Calculated properties

r2SCAN shifted to the HSE06 gap predicts that triclinic CaHfTi2O7 [P-1] has a n_∞ of 2.15, a high-frequency relative permittivity of 4.63, a refractive index at a wavelength of 589 nm of 2.21, an optical birefringence (λ → ∞) of 0.084, a 589 nm birefringence of 0.090 and a V_d of 27. r2SCAN+rVV10 predicts that rhombohedral ordered Mg0.75Hg0.25Te2 [R-3] has a crystal density of 6.04 g/cm³, an energy relative to competing phases of 26 meV per atom and an atomization energy per atom of 2.72 eV/atom.